Computed values

compound; case; method; unpaired electrons (charge +1); unpaired electrons (charge 0); unpaired electrons (charge -1)
yttrium aluminium monoclinic (Y4Al2O9); Cl_O, site 4e at 0.08 0.51 0.39; r2SCAN with HSE06 band edges; 0.00; 1; 0.00